Calculated properties

* Sr5Ge2Te2 (space group Cmce): r2SCAN+rVV10 shifted to the HSE06 gap calculated optical absorption onset relative to E$_g$ 0.03 eV, energy at which direct absorption first reaches 10 per micrometre 1.77 eV, absorption coefficient at 589 nm from direct transitions 17 per μm, ideal solar cell efficiency for a 0.5 μm thick absorber with direct absorption only 32.3 %
* tetragonal Bi$_2$Cu$_2$ZrO$_4$S$_2$ (space group No. 139): r2SCAN shifted to the HSE06 gap calculated optical absorption onset relative to E$_g$ 0.38 eV, energy at which direct absorption first reaches 10 per micrometre 2.50 eV, absorption coefficient at 589 nm from direct transitions 2.3 per μm, ideal solar cell efficiency for a 0.5 μm thick absorber with direct absorption only 19.7 %
* PdTi2S6 (space group P-1): r2SCAN+rVV10 shifted to the HSE06 gap calculated optical absorption onset relative to E$_g$ 0.16 eV, energy at which direct absorption first reaches 10 per micrometre 1.51 eV, absorption coefficient at 589 nm from direct transitions 16 per μm, ideal solar cell efficiency for a 0.5 μm thick absorber with direct absorption only 27.1 %
* tetragonal Ti$_4$O$_5$ (space group No. 87): r2SCAN+U shifted to the HSE06 gap calculated optical absorption onset relative to E$_g$ 0.46 eV, energy at which direct absorption first reaches 10 per micrometre 1.57 eV, ideal solar cell efficiency for a 0.5 μm thick absorber with direct absorption only 19.8 %
* C₁₀H₈AgN₃O₂ (space group P2/c, #13): r2SCAN+rVV10 shifted to the HSE06 gap calculated optical absorption onset relative to E$_g$ 1.08 eV, energy at which direct absorption first reaches 10 per micrometre 4.74 eV, absorption coefficient at 589 nm from direct transitions 0.00 per μm, ideal solar cell efficiency for a 0.5 μm thick absorber with direct absorption only 5.4 %
* tetragonal BiAlO$_3$ (space group No. 140): r2SCAN shifted to the HSE06 gap calculated optical absorption onset relative to E$_g$ 0.06 eV, energy at which direct absorption first reaches 10 per micrometre 3.83 eV, absorption coefficient at 589 nm from direct transitions 0.00 per μm, ideal solar cell efficiency for a 0.5 μm thick absorber with direct absorption only 8.1 %